Simulation summary

* Tb-Ni-Cd compound Tb2Ni2Cd in Cmmm, #65: r²SCAN volume of the conventional unit cell 201.9 Å³, number of atoms in the cell 10, volume per atom 20.19 Å³
* potassium lutetium niobium oxide KLu2NbO6 in P21/c, #14: MACE-MPA-0 (machine-learned potential) volume of the conventional unit cell (20 atoms) 284.8 Å³, volume per atom 14.24 Å³
* lanthanum iron rhenium oxide LaFeReO6 in P1, #1: r²SCAN volume of the conventional unit cell 114.8 Å³, number of formula units Z 1
* CaHg4S3Te2 in R3m, #160: r²SCAN volume of the conventional unit cell (hexagonal axes) 924.5 Å³, number of formula units Z 3, volume per atom 30.82 Å³
* Ag2SbInSe4 in Ama2, #40: GGA-PBEsol volume of the conventional unit cell (Z = 4) 911.3 Å³
* tantalum oxide Ta6O in C2/m, #12: HSE volume of the conventional unit cell 227.4 Å³, number of atoms in the cell 14
* RbIn9As8Te2 in P42/mmc, #131: r2SCAN+rVV10 volume of the conventional unit cell 1196 Å³, number of formula units Z 2, volume per atom 29.91 Å³
* tin sulfide Sn4S5 in I4/m, #87: r²SCAN volume of the conventional unit cell (Z = 2) 440.9 Å³, volume per atom 24.50 Å³